Calculated properties

1. tetragonal AgCuCdSiTe4 (I-4): PBEsol unit cell volume 463.3 Å³, number of atoms in the cell 16, volume per atom 28.96 Å³
2. cubic YCu4Ag (F-43m): r2SCAN unit cell volume (24 atoms) 356.2 Å³
3. hexagonal Ni2HfSb (P63/mmc): PBEsol unit cell volume (8 atoms) 122.5 Å³
4. rhombohedral Rb3K3MgI8 (R-3m): r²SCAN+rVV10 unit cell volume (hexagonal axes, 45 atoms) 2113 Å³
5. Na2Zr(O2)3 (P-62m): r2SCAN unit cell volume 125.3 Å³, number of atoms in the cell 9, volume per atom 13.92 Å³
6. Ba2SrTeO6 (R-3): r²SCAN+rVV10 unit cell volume (hexagonal axes, Z = 3) 471.3 Å³, volume per atom 15.71 Å³
7. trigonal HfTa (P-3m1): PBE unit cell volume (4 atoms) 81.68 Å³
8. LaCu9Zn2 (I41/amd): r2SCAN unit cell volume 669.6 Å³, number of formula units Z 4
9. orthorhombic Cu2SiSe3 (Imm2): r2SCAN unit cell volume (12 atoms) 248.6 Å³
10. tetragonal LiZrTiAs (P4/nmm): r2SCAN unit cell volume 139.4 Å³, number of formula units Z 2
11. monoclinic Hf5ZrCN5 (Cm): r2SCAN unit cell volume 281.9 Å³, number of atoms in the cell 24, volume per atom 11.74 Å³
12. tetragonal K2MgTiTe4 (I-42m): vdW-DF2 unit cell volume 585.0 Å³, number of formula units Z 2, volume per atom 36.56 Å³
13. rhombohedral Tb2PtAl6Si4 (R-3m): r2SCAN unit cell volume (hexagonal axes, Z = 3) 759.7 Å³
14. Ti2VMoC4 (R3m): SevenNet-l3i5 (machine-learned potential) unit cell volume (hexagonal axes, 24 atoms) 238.8 Å³, volume per atom 9.952 Å³
15. orthorhombic VMnAs (Amm2): r2SCAN unit cell volume (Z = 6) 253.1 Å³
16. zircon LuVO4: PBE unit cell volume 314.7 Å³, number of formula units Z 4, volume per atom 13.11 Å³